DFT results

| Formula | Space group | System | experimental value | Functional | Remark | Result |
|---|---|---|---|---|---|---|
| Na3Ag3CdCl8 | R-3m | - | - | DFT (r2SCAN) | - | energy above hull 6 meV/atom; cohesive energy 2.92 eV/atom; density 3.77 g/cm³ |
| Rb3AuTe2 | R-3c | - | - | r2SCAN+rVV10 | - | energy above hull 0.0 meV/atom; cohesive energy 2.87 eV/atom; density 4.36 g/cm³; formation energy with spin-orbit coupling -0.971 eV/atom |
| YTaAl | P4/nmm | (100) surface plane, 8.1 Å thin film | - | HSE12 | doubtful: it includes the strain energy of another functional's geometry | surface energy 1.78 J/m2 |
| AlIrZn2 | I-4m2 | - | - | WC | - | density of states within about 0.2 eV of the Fermi level 0.308 states/eV per atom; mean Fermi velocity 5.986 10⁵ m/s |
| SiAsTe3 | R-3 | nitrogen substituting for tellurium, at the defect's most favorable μ limit | - | r2SCAN+rVV10 with HSE06 band edges | - | formation energy with Fermi level in mid gap 2.91 eV |
| YTeO3(NO3) | Cmce | - | - | r2SCAN+rVV10 | - | energy above hull 20 meV/atom; cohesive energy 4.90 eV/atom; density 4.23 g/cm³; formation energy with spin-orbit coupling -1.702 eV/atom |
| Ca3Mg2Ga | Cmmm | - | - | DFT (r2SCAN) | - | mean Bader basin volume (Ca) 17.0 Å³; mean Bader basin volume (Mg) 37.9 Å³; mean Bader basin volume (Ga) 44.2 Å³ |
| L12 TaRh3 | - | - | - | DFT (LDA) | - | energy of formation -0.63 eV/atom |
| Cs2KZn2F7 | I4/mmm | - | - | r2SCAN+SOC | - | valence spin splitting 0.00 meV; valence spin splitting coefficient α 0.00 eV Å; conduction spin splitting 0.00 meV; conduction spin splitting coefficient α 0.00 eV Å |
| NaCrSnS4 | Pm | - | - | DFT (r2SCAN) | - | electrons per atom (filled shells, Cr 3d) 4.6; band centre from the valence band top (filled shells, Cr 3d) -1.77 eV; electrons per atom (filled shells, Sn 5s) 1.2; band centre from the valence band top (filled shells, Sn 5s) -7.75 eV; electrons per atom (filled shells, Sn 5p) 2.0; electrons per atom (filled shells, S 3p) 4.7 |
| MgSi23 | Pm-3n | (210) surface | - | DFT (r2SCAN) | perhaps lowered by a distortion | surface energy 1.09 J/m2 |
| Ba2PuTiO6 | Fm-3m | - | - | r2SCAN+U | - | energy above hull 12 meV/atom; density 7.44 g/cm³ |
| cotunnite-type MnF2 | Pnma | - | MnF2 (rutile, P42/mnm): band gap = 9.0 eV | DFT (r2SCAN) | not the ground state | calculated widest gap near the Fermi level 2.879 eV; calculated gap between filled and empty levels 2.879 eV |
| ScRuP | P-62m | - | - | r2SCAN+SOC | The undoped crystal's own electrons and holes change the coefficient by 10 μV/K or more up to 10²¹ per cm³ at 300 K, up to 10²¹ at 600 K and up to 10²¹ at 900 K, and the second set's often at heavier doping and lower temperature too. Those values, of which some even have their sign reversed, hang on the overlap, and on giving electrons and holes the same relaxation time. r2SCAN can close a real gap. HSE06 gives these bands no gap | undoped Seebeck coefficient (300 K) -1 μV/K; undoped Seebeck coefficient (600 K) -1 μV/K; undoped Seebeck coefficient (900 K) -1 μV/K |
| FeNiAs | Pm | - | - | DFT (r2SCAN) | - | net moment 0.00 μB/atom |
| 2H-WS2 | P63/mmc | Cl on S's site next to O on S's site | - | hybrid DFT (HSE06) | - | transition level above valence band (+1/0) 1.06 eV; transition level below conduction band (+1/0) 0.45 eV |
| Y6Ag5Sb | Immm | - | - | DFT (r2SCAN) | - | states at the Fermi level per eV per atom of its element (Y 4d) 1.02; states at the Fermi level per eV per atom of its element (Ag 4d) 0.066; states at the Fermi level per eV per atom of its element (Sb 5s) 0.013; states at the Fermi level per eV per atom of its element (Sb 5p) 0.22 |
| Ra2TlTaO6 | Fm-3m | - | - | DFT (r2SCAN) | - | volume 15.4 Å³/atom |
| Fe4CuZn5 | P4/mmm | - | - | DFT (r2SCAN) | - | resistivity times mean free path along worst axis 25.3 ×10⁻¹⁶ Ω m² |
| Ti5Ge | P-62m | - | - | DFT (r2SCAN) | - | volume 16.5 Å³/atom |
| ordered Ni5Sn0.5Ge0.5 | C2/m | - | - | hybrid DFT (HSE06) | doubtful: it relaxed to a cell whose proportions differ from the given one's by over 8% | net moment 0.54 μB/atom |
| BeSnAsP | I2_12_12_1 | phosphorus vacancy | - | r2SCAN with HSE06 band edges | - | emission width at 300 K (hole capture at charge -1) 0.25 eV |
| CaNiSi2 | P63/mmc | +2% uniaxial strain along [0001] | - | DFT (r2SCAN) | - | density of states within about 0.2 eV of the Fermi level 0.293 states/eV per atom; energy relative to the unstrained cell 2.230 meV/atom; uniaxial stress, positive in tension 2.019 GPa |
| Sc2Zn3 | Cmcm | - | - | DFT (r2SCAN) | the magnetic order is undecided | net moment 0.00 μB/atom |
| Ba2AgBi2 | C2/m | - | - | r2SCAN+rVV10 | - | states at Fermi level with spin-orbit coupling 0.08 per eV per atom |
| ordered NaI0.8Br0.2 | I4/mmm | - | - | r2SCAN+rVV10 | - | energy of formation -1.53 eV/atom |
| MoRu3 | P6_3/mmc | (10-10) surface plane, 2 Ru termination above MoRu | - | DFT (r2SCAN) | - | outer atoms move out from slab middle (Ru) -0.10 Å |
| Ti3Ru2Sn3 | P-62m | - | - | DFT (r2SCAN) | - | resistivity times mean free path along worst axis 33.3 ×10⁻¹⁶ Ω m² |
| Ba3P6O6N8 | P-3 | interstitial nitrogen, atomic chemical potentials pinned by the products of host decomposition | - | r2SCAN with HSE06 band edges | further charges may be stable | formation energy with Fermi level at valence band top (charge +1) 3.69 eV; formation energy with Fermi level at valence band top (charge 0) 5.60 eV; formation energy with Fermi level at valence band top (charge -1) 7.33 eV; formation energy with Fermi level at valence band top (charge -2) 9.29 eV |
| FeGe(OH)6 | P1 | - | - | RPBE | - | isotropic shear modulus 38.1 GPa; isotropic Young's modulus 93.4 GPa; isotropic Poisson's ratio 0.227 |
| LaCo4 | I4/mmm | - | - | DFT (r2SCAN) | - | states at the Fermi level 0.67 per eV per atom |
| Sr3TeSe2 | P-3m1 | - | - | r2SCAN+rVV10 and r2SCAN | - | strongest infrared line 134 cm-1; strongest infrared line's intensity 714 km/mol; total infrared intensity 1101 km/mol; highest polar longitudinal frequency 194 cm-1 |